tetragonal VMnCoAl intermetallic (No. 99) / DFT (r2SCAN) / energy above hull 127 meV/atom / cohesive energy 4.33 eV/atom / states at Fermi level 0.30 per eV per atom / unenhanced Sommerfeld coefficient 2.84 mJ/(mol K²) / density 6.77 g/cm³
orthorhombic Ba$_3$Ca$_4$Au$_4$ intermetallic (No. 71) / DFT (r2SCAN) / energy above hull 38 meV/atom / cohesive energy 3.18 eV/atom / states at Fermi level 0.79 per eV per atom / unenhanced Sommerfeld coefficient 20.5 mJ/(mol K²) / density 6.20 g/cm³ / formation energy with spin-orbit coupling -0.629 eV/atom
orthorhombic CaIrZn intermetallic (No. 74) / DFT (r2SCAN) / energy above hull 24 meV/atom / cohesive energy 4.04 eV/atom / states at Fermi level 0.62 per eV per atom / unenhanced Sommerfeld coefficient 4.41 mJ/(mol K²) / density 9.24 g/cm³ / formation energy with spin-orbit coupling -0.476 eV/atom
hexagonal ruthenium niobium sulfide (RuNb$_4$S$_8$) (No. 194) / DFT (r2SCAN) / energy above hull 0.0 meV/atom / cohesive energy 5.50 eV/atom / states at Fermi level 0.25 per eV per atom / unenhanced Sommerfeld coefficient 7.8 mJ/(mol K²) / density 5.25 g/cm³